DFT results

r2SCAN predicts that monoclinic Na3TbEr2O6 (C2/m) has a unit cell volume of 325.7 Å³ and a number of atoms in the cell of 24.